Pd6Al2Ge (P42/mnm, No. 136) by r²SCAN -> mean Bader basin volume V_Bader of Pd 17.6 Å^3, mean Bader basin volume V_Bader of Al 6.7 Å^3, mean Bader basin volume V_Bader of Ge 12.0 Å^3
C16H22N2 (P-1, No. 2) by r²SCAN+rVV10 -> mean Bader basin volume V_Bader of C 9.2 Å^3, mean Bader basin volume V_Bader of H 6.3 Å^3, mean Bader basin volume V_Bader of N 15.3 Å^3
CaAg8Zn2 (C2/m, No. 12) by r²SCAN -> mean Bader basin volume V_Bader of Ca 12.6 Å^3, mean Bader basin volume V_Bader of Ag 19.3 Å^3, mean Bader basin volume V_Bader of Zn 13.7 Å^3
La5Au2C2 (Pbam, No. 55) by r²SCAN -> mean Bader basin volume V_Bader of La 26.2 Å^3, mean Bader basin volume V_Bader of Au 37.4 Å^3, mean Bader basin volume V_Bader of C 15.7 Å^3
Hf3ZrPt2 (P4mm, No. 99) by r²SCAN -> mean Bader basin volume V_Bader of Hf 16.4 Å^3, mean Bader basin volume V_Bader of Zr 16.1 Å^3, mean Bader basin volume V_Bader of Pt 24.4 Å^3
SrAlGeF (P4/nmm, No. 129) by r²SCAN -> mean Bader basin volume V_Bader of Sr 17.9 Å^3, mean Bader basin volume V_Bader of Al 8.9 Å^3, mean Bader basin volume V_Bader of Ge 38.0 Å^3, mean Bader basin volume V_Bader of F 14.4 Å^3
CrRh6Cu (P4/mmm, No. 123) by r²SCAN -> mean Bader basin volume V_Bader of Cr 9.3 Å^3, mean Bader basin volume V_Bader of Rh 14.6 Å^3, mean Bader basin volume V_Bader of Cu 10.5 Å^3
V6O11 (Cmcm) by r²SCAN+U -> mean Bader basin volume V_Bader of V 7.3 Å^3, mean Bader basin volume V_Bader of O 12.6 Å^3
K3WBr2Cl6 (C2/m, No. 12) by r²SCAN+U+rVV10 -> mean Bader basin volume V_Bader of K 22.5 Å^3, mean Bader basin volume V_Bader of W 11.6 Å^3, mean Bader basin volume V_Bader of Br 49.8 Å^3, mean Bader basin volume V_Bader of Cl 30.3 Å^3
LaAuAl (P-6m2, No. 187) by r²SCAN -> mean Bader basin volume V_Bader of La 22.5 Å^3, mean Bader basin volume V_Bader of Au 33.2 Å^3, mean Bader basin volume V_Bader of Al 16.6 Å^3
EuPdSi3 (I4mm) by r²SCAN -> mean Bader basin volume V_Bader of Eu 18.4 Å^3, mean Bader basin volume V_Bader of Pd 20.9 Å^3, mean Bader basin volume V_Bader of Si 16.8 Å^3
PtAu2Sn4 (C2/m, No. 12) by r²SCAN -> mean Bader basin volume V_Bader of Pt 23.1 Å^3, mean Bader basin volume V_Bader of Au 24.5 Å^3, mean Bader basin volume V_Bader of Sn 22.3 Å^3